DFT results

crystal  symmetry  functional  remark  result
Pb4Ge2TeSe5  C2/m  DFT (r2SCAN)  doubtful: this method may have relaxed the cell to another structure than the given one  volume of the unit cell (24 atoms) 674.9 Å³
Ga5Ir2Ba  Immm  DFT (r2SCAN)  -  volume of the unit cell 329.1 Å³; number of formula units Z 2
zirconium carbide  P63mc  PET-MAD-S 1.6 (machine-learned potential)  -  volume of the unit cell 523.9 Å³; number of atoms in the cell 32
Ni3CoSiGe3  Pm  DFT (PBEsol)  -  volume of the unit cell 101.5 Å³; number of atoms in the cell 8; volume per atom 12.68 Å³
SnGeS2Se2  P3m1  optB88-vdW  -  volume of the unit cell 142.7 Å³; number of formula units Z 1; volume per atom 23.79 Å³
Y2Ni12Si7  P-6  DFT (r2SCAN)  -  volume of the unit cell 264.4 Å³; number of atoms in the cell 21
Co2MoB4  Immm  DFT (PBE)  -  volume of the unit cell 115.2 Å³; number of formula units Z 2; volume per atom 8.230 Å³
Cu2NiSn  Pmmn  PET-MAD-S 1.6 (machine-learned potential)  -  volume of the unit cell (Z = 2) 107.1 Å³